Simulation summary

r2SCAN+rVV10 gives orthorhombic HoInSn (Cmcm) (remark: 4f moments left out) a total spin moment per formula unit of 0.00 μB.

r²SCAN gives cubic HfFeCo4 (F-43m) a magnetic moment of 8.75 μB per formula unit.

r2SCAN+U predicts that triclinic Na3VNF5 (P1) has a magnetic moment of 0.00 μB per formula unit.

SCAN predicts that tetragonal NiFe2ZnN (P4/mmm) (remark: another spin order may be lower) has a total magnetic moment of 5.05 μB/formula unit.

r2SCAN+rVV10 gives BaIn4 (I4/mmm) a net moment per formula unit of 0.00 μB.

r²SCAN gives tetragonal FeZn (P4/mmm) a magnetic moment of 2.53 μB per formula unit.

PBEsol gives tetragonal CeB4 (P4/mbm) a net moment of 0.00 μB/formula unit.

r2SCAN+rVV10 predicts that monoclinic CuAs2F8 (C2/m) has a total magnetic moment per formula unit of 0.00 μB.

LDA+U gives tetragonal LaNd2SnO (P4/mmm) (remark: another spin order may be lower) a magnetic moment of 6.97 μB per formula unit.

r²SCAN gives tetragonal LaCoPO (P4/nmm) a net moment per formula unit of 0.58 μB.

r²SCAN predicts that Sr2CeO4 (Pbam) has a net magnetic moment of 0.00 μB per formula unit.

r²SCAN gives CrMn2AsN (I-42m) a net magnetic moment of 0.00 μB/formula unit.

r²SCAN gives tetragonal Zr6IrCo (I4/mmm) (remark: another spin order may be lower) a total spin moment of 1.38 μB per formula unit.

r2SCAN+rVV10 gives tetragonal La2RuIn8 (P4/mmm) a M_tot per f.u. of 0.00 μ_B.

PBEsol gives cubic Fe3Ge (Fm-3m) a total spin moment of 5.11 μB per formula unit.

r²SCAN predicts that Na6O(SO4)2 (Fm-3m) has a net magnetic moment of 0.00 μB per formula unit.